Simulation summary

1. La3C2 (P-3m1, #164): r²SCAN+SOC conventional cell volume (Z = 1) 129.6 Å³
2. Hf2VCr3 (R-3m, #166): r²SCAN unit cell volume (hexagonal axes) 279.7 Å³, number of formula units Z 3
3. Lu2CoGaO6 (P2_1/c, #14): r²SCAN+U unit cell volume 206.2 Å³, number of formula units Z 2
4. TiNi3Cu2 (P4/mmm, #123): PBEsol unit-cell volume (6 atoms) 69.09 Å³, volume per atom 11.51 Å³
5. rock-salt gallium nitride (Fm-3m, #225): HISS unit cell volume (8 atoms) 72.98 Å³
6. PtCuAl4 (Cmmm): r²SCAN unit-cell volume 200.7 Å³, number of formula units Z 2, volume per atom 16.72 Å³
7. PrCo2As2 (I4/mmm, #139): r²SCAN conventional cell volume (10 atoms) 167.9 Å³
8. TiAlC2 (P4/mmm, #123): HISS+SOC unit-cell volume 39.12 Å³, number of formula units Z 1
9. Na3Li2NpO6 (C2/m, #12): r²SCAN conventional cell volume 272.4 Å³, number of formula units Z 2
10. Zr2Ti2Ru3N7 (R3m): r²SCAN cell volume (hexagonal axes, Z = 3) 434.8 Å³, volume per atom 10.35 Å³
11. LiB6C (Amm2, #38): PBE volume of the unit cell 244.5 Å³, number of atoms in the cell 32
12. La2O2BrI (P4mm, #99): HSE06 conventional cell volume 159.2 Å³, number of formula units Z 1, volume per atom 26.53 Å³